{"formula": "W2NiB2", "sg": "Immm", "xc": "r2SCAN", "E above hull [meV/atom]": 0.0, "atomisation energy per atom [eV/atom]": 7.05, "density of states at the Fermi energy [per eV per atom]": 0.29, "bare electronic specific heat coefficient γ [mJ/(mol K²)]": 3.50, "ρ_calc [g/cm³]": 14.54, "spin-orbit-corrected formation energy per atom [eV/atom]": -0.444}
{"formula": "cubic FeRuAlSi", "sg": "F4̄3m, no. 216", "xc": "r2SCAN", "E above hull [meV/atom]": 99, "atomisation energy per atom [eV/atom]": 5.26, "density of states at the Fermi energy [per eV per atom]": 0.59, "bare electronic specific heat coefficient γ [mJ/(mol K²)]": 5.56, "ρ_calc [g/cm³]": 7.46}
{"formula": "TaCoRuGa", "sg": "F-43m", "xc": "r2SCAN", "E above hull [meV/atom]": 76, "atomisation energy per atom [eV/atom]": 5.89, "density of states at the Fermi energy [per eV per atom]": 0.32, "bare electronic specific heat coefficient γ [mJ/(mol K²)]": 3.00, "ρ_calc [g/cm³]": 12.26, "spin-orbit-corrected formation energy per atom [eV/atom]": -0.438}
{"formula": "orthorhombic BaSrAgAu", "sg": "Amm2, no. 38", "xc": "r2SCAN", "E above hull [meV/atom]": 15, "atomisation energy per atom [eV/atom]": 3.06, "density of states at the Fermi energy [per eV per atom]": 0.67, "bare electronic specific heat coefficient γ [mJ/(mol K²)]": 6.28, "ρ_calc [g/cm³]": 6.72, "spin-orbit-corrected formation energy per atom [eV/atom]": -0.530}
{"formula": "CuRuO4", "sg": "P21/c", "xc": "r2SCAN+U", "E above hull [meV/atom]": 46, "density of states at the Fermi energy [per eV per atom]": 0.23, "bare electronic specific heat coefficient γ [mJ/(mol K²)]": 3.30, "ρ_calc [g/cm³]": 6.09}
{"formula": "Ta4MoSe9S", "sg": "R3m", "xc": "r2SCAN+rVV10", "E above hull [meV/atom]": 12, "atomisation energy per atom [eV/atom]": 5.37, "density of states at the Fermi energy [per eV per atom]": 0.40, "bare electronic specific heat coefficient γ [mJ/(mol K²)]": 14.1, "ρ_calc [g/cm³]": 7.98, "spin-orbit-corrected formation energy per atom [eV/atom]": -0.918}
{"formula": "tetragonal Zr₃CoRu₂", "sg": "P4/mmm, no. 123", "xc": "r2SCAN", "E above hull [meV/atom]": 9, "atomisation energy per atom [eV/atom]": 6.31, "density of states at the Fermi energy [per eV per atom]": 0.45, "bare electronic specific heat coefficient γ [mJ/(mol K²)]": 6.30, "ρ_calc [g/cm³]": 8.66}
{"formula": "rhombohedral SrLa₂Pt₉", "sg": "R3̄m, no. 166", "xc": "r2SCAN", "E above hull [meV/atom]": 30, "atomisation energy per atom [eV/atom]": 5.99, "density of states at the Fermi energy [per eV per atom]": 0.69, "bare electronic specific heat coefficient γ [mJ/(mol K²)]": 19.6, "ρ_calc [g/cm³]": 15.16, "spin-orbit-corrected formation energy per atom [eV/atom]": -0.898}
{"formula": "orthorhombic Y₃Mg₂RhPt₂Zn", "sg": "Amm2, no. 38", "xc": "r2SCAN", "E above hull [meV/atom]": 17, "atomisation energy per atom [eV/atom]": 4.70, "density of states at the Fermi energy [per eV per atom]": 0.53, "bare electronic specific heat coefficient γ [mJ/(mol K²)]": 11.25, "ρ_calc [g/cm³]": 7.88, "spin-orbit-corrected formation energy per atom [eV/atom]": -0.899}
{"formula": "VPd2Ag", "sg": "P4/mmm", "xc": "r2SCAN", "E above hull [meV/atom]": 37, "atomisation energy per atom [eV/atom]": 4.13, "density of states at the Fermi energy [per eV per atom]": 0.83, "bare electronic specific heat coefficient γ [mJ/(mol K²)]": 7.88, "ρ_calc [g/cm³]": 10.1}
{"formula": "hexagonal Y₃IrPd₂In₃", "sg": "P6̄2m, no. 189", "xc": "r2SCAN", "E above hull [meV/atom]": 24, "atomisation energy per atom [eV/atom]": 4.73, "density of states at the Fermi energy [per eV per atom]": 0.72, "bare electronic specific heat coefficient γ [mJ/(mol K²)]": 15.30, "ρ_calc [g/cm³]": 8.63, "spin-orbit-corrected formation energy per atom [eV/atom]": -0.848}
{"formula": "rhombohedral Hf₂Se₃", "sg": "R3̄, no. 148", "xc": "r2SCAN", "E above hull [meV/atom]": 33, "atomisation energy per atom [eV/atom]": 5.49, "density of states at the Fermi energy [per eV per atom]": 0.35, "bare electronic specific heat coefficient γ [mJ/(mol K²)]": 4.10, "ρ_calc [g/cm³]": 8.60, "spin-orbit-corrected formation energy per atom [eV/atom]": -1.429}
{"formula": "Ba6IrPdAg2", "sg": "R3", "xc": "r2SCAN", "E above hull [meV/atom]": 74, "atomisation energy per atom [eV/atom]": 3.17, "density of states at the Fermi energy [per eV per atom]": 0.74, "bare electronic specific heat coefficient γ [mJ/(mol K²)]": 17.3, "ρ_calc [g/cm³]": 5.25, "spin-orbit-corrected formation energy per atom [eV/atom]": -0.232}
{"formula": "ScIrGaAl4", "sg": "P4/mmm", "xc": "r2SCAN", "E above hull [meV/atom]": 2, "atomisation energy per atom [eV/atom]": 4.75, "density of states at the Fermi energy [per eV per atom]": 0.25, "bare electronic specific heat coefficient γ [mJ/(mol K²)]": 4.20, "ρ_calc [g/cm³]": 5.83, "spin-orbit-corrected formation energy per atom [eV/atom]": -0.695}
{"formula": "tetragonal TaFeNi₂", "sg": "P4/mmm, no. 123", "xc": "r2SCAN", "E above hull [meV/atom]": 118, "atomisation energy per atom [eV/atom]": 5.61, "density of states at the Fermi energy [per eV per atom]": 0.46, "bare electronic specific heat coefficient γ [mJ/(mol K²)]": 4.32, "ρ_calc [g/cm³]": 12.05, "spin-orbit-corrected formation energy per atom [eV/atom]": -0.136}
{"formula": "tetragonal Ta₂NbMn", "sg": "P4/mmm, no. 123", "xc": "r2SCAN", "E above hull [meV/atom]": 69, "atomisation energy per atom [eV/atom]": 6.39, "density of states at the Fermi energy [per eV per atom]": 0.65, "bare electronic specific heat coefficient γ [mJ/(mol K²)]": 6.16, "ρ_calc [g/cm³]": 13.14, "spin-orbit-corrected formation energy per atom [eV/atom]": -0.008}
{"formula": "tetragonal La₅Ni₂Cu", "sg": "I4/mcm, no. 140", "xc": "r2SCAN", "E above hull [meV/atom]": 55, "atomisation energy per atom [eV/atom]": 4.25, "density of states at the Fermi energy [per eV per atom]": 0.87, "bare electronic specific heat coefficient γ [mJ/(mol K²)]": 16.40, "ρ_calc [g/cm³]": 6.90}
{"formula": "orthorhombic Sc₁₁Zn₄Al₉", "sg": "Cmmm, no. 65", "xc": "r2SCAN", "E above hull [meV/atom]": 21, "atomisation energy per atom [eV/atom]": 3.89, "density of states at the Fermi energy [per eV per atom]": 0.50, "bare electronic specific heat coefficient γ [mJ/(mol K²)]": 28.3, "ρ_calc [g/cm³]": 3.68}
{"formula": "Ca2MgAg4Zn3", "sg": "P-4m2", "xc": "r2SCAN", "E above hull [meV/atom]": 53, "atomisation energy per atom [eV/atom]": 2.38, "density of states at the Fermi energy [per eV per atom]": 0.41, "bare electronic specific heat coefficient γ [mJ/(mol K²)]": 9.6, "ρ_calc [g/cm³]": 5.84}
{"formula": "NiSnP", "sg": "P21/c", "xc": "r2SCAN", "E above hull [meV/atom]": 33, "atomisation energy per atom [eV/atom]": 4.06, "density of states at the Fermi energy [per eV per atom]": 0.15, "bare electronic specific heat coefficient γ [mJ/(mol K²)]": 1.02, "ρ_calc [g/cm³]": 6.88, "spin-orbit-corrected formation energy per atom [eV/atom]": -0.289}
{"formula": "tetragonal MnIr₂Pt", "sg": "P4/mmm, no. 123", "xc": "r2SCAN", "E above hull [meV/atom]": 97, "atomisation energy per atom [eV/atom]": 6.07, "density of states at the Fermi energy [per eV per atom]": 0.68, "bare electronic specific heat coefficient γ [mJ/(mol K²)]": 6.40, "ρ_calc [g/cm³]": 18.48, "spin-orbit-corrected formation energy per atom [eV/atom]": -0.283}
{"formula": "orthorhombic Ta₅WMo₆", "sg": "Immm, no. 71", "xc": "r2SCAN", "E above hull [meV/atom]": 7, "atomisation energy per atom [eV/atom]": 6.98, "density of states at the Fermi energy [per eV per atom]": 0.48, "bare electronic specific heat coefficient γ [mJ/(mol K²)]": 13.6, "ρ_calc [g/cm³]": 13.98, "spin-orbit-corrected formation energy per atom [eV/atom]": -0.189}
{"formula": "Zr3NiPdAuAl3", "sg": "P-6", "xc": "r2SCAN", "E above hull [meV/atom]": 16, "atomisation energy per atom [eV/atom]": 5.18, "density of states at the Fermi energy [per eV per atom]": 0.52, "bare electronic specific heat coefficient γ [mJ/(mol K²)]": 11.07, "ρ_calc [g/cm³]": 7.61, "spin-orbit-corrected formation energy per atom [eV/atom]": -0.749}
{"formula": "orthorhombic HfGaAl", "sg": "Imma, no. 74", "xc": "r2SCAN", "E above hull [meV/atom]": 27, "atomisation energy per atom [eV/atom]": 4.75, "density of states at the Fermi energy [per eV per atom]": 0.21, "bare electronic specific heat coefficient γ [mJ/(mol K²)]": 1.50, "ρ_calc [g/cm³]": 9.11, "spin-orbit-corrected formation energy per atom [eV/atom]": -0.488}